* CaHfN2O8 (P-3, #147): r2SCAN cell volume V (Z = 1) 129.6 Å³
* Ta2In (I4/mmm, #139): PET-OMat-S (machine-learned potential) volume of the conventional unit cell (Z = 2) 116.1 Å³, volume per atom 19.34 Å³
* CuV2O6 (P-1, #2): r2SCAN+U unit cell volume (Z = 1) 110.5 Å³, volume per atom 12.28 Å³
* RaMoF5 (P212121, #19): r2SCAN+U cell volume V 443.2 Å³, number of formula units Z 4, volume per atom 15.83 Å³
* α-PbO2: GAM cell volume (Z = 4) 175.8 Å³
* InAl3SbAs3 (Pm, #6): HISS unit cell volume 203.1 Å³, number of formula units Z 1
* Ga2GeO5 (Pnnm): r2SCAN volume of the conventional unit cell 393.0 Å³, number of atoms in the cell 32
* Th4SiGe3Se4 (C2/m, #12): r2SCAN unit cell volume (24 atoms) 578.5 Å³, volume per atom 24.10 Å³
* Ta2Se (P4/nmm, #129): rev-vdW-DF2 cell volume V (Z = 2) 113.5 Å³
* CoNi4 (C2/m, #12): MACE-MPA-0 (machine-learned potential) unit-cell volume (Z = 2) 109.4 Å³
* Na (Im-3m): BLYP unit cell volume (2 atoms) 74.42 Å³
* Na2CuTaS4 (I-42m, #121): PET-OMat-S (machine-learned potential) unit cell volume (16 atoms) 391.3 Å³
* Ti5Cu (Fd-3m, #227): LDA volume of the unit cell 1476 Å³, number of atoms in the cell 96
* CdHgSTe (R3m, #160): r2SCAN unit cell volume (hexagonal axes) 365.4 Å³, number of atoms in the cell 12
* YTi3Al8 (R3m, #160): r2SCAN+SOC volume of the unit cell (hexagonal axes) 610.5 Å³, number of formula units Z 3, volume per atom 16.96 Å³
* InTi5N4 (P63/mmc, #194): r2SCAN cell volume V 227.2 Å³, number of atoms in the cell 20